Computed values

Calculations on P2O3 in Fd-3m, cubic with r²SCAN+D3(BJ) yield a cell volume (Z = 16) of 1316 Å³.